DFT results

C16H13BrO4 (space group #2) / r²SCAN+rVV10 / VB1–VB2 splitting 0.23 eV